First-principles data

When Mg2VO4 [Cm] is calculated with r2SCAN, harmonic, at constant volume, the CV(298 K) from r2SCAN harmonic phonons is 128.1 J/(mol K).
When Cu16Zn8Sn7CS32 [Cm] is calculated with r2SCAN, harmonic, at constant volume, the CV(298 K) from r2SCAN harmonic phonons is 1446 J/(mol K).
In the lab, SrF2 (Fm-3m) shows a heat capacity of 70 J/(mol K) (298 K). When SrF2 [Pnma] is calculated with r2SCAN, harmonic, at constant volume, the CV(298 K) from r2SCAN harmonic phonons is 67.8 J/(mol K).
We ran r2SCAN, harmonic, at constant volume on Ba35PtO36 [Amm2] and found that its CV(298 K) from r2SCAN harmonic phonons is 1663 J/(mol K).
We ran r2SCAN, harmonic, at constant volume on Sc9W11Ge4Si12 [Pm] (element: Ge) and found that its CV(298 K) from r2SCAN harmonic phonons is 792 J/(mol K).
We ran r2SCAN, harmonic, at constant volume on Na3LiMo6Se8 [P-1] and found that its CV(298 K) from r2SCAN harmonic phonons is 416 J/(mol K).
When hexagonal lithium zinc antimonide (LiZnSb) [P63mc] (element: Li) is calculated with r2SCAN, harmonic, at constant volume, the CV(298 K) from r2SCAN harmonic phonons is 71.1 J/(mol K).
We ran r2SCAN, harmonic, at constant volume on Hg3BeS4 [I-42m] and found that its CV(298 K) from r2SCAN harmonic phonons is 179.2 J/(mol K).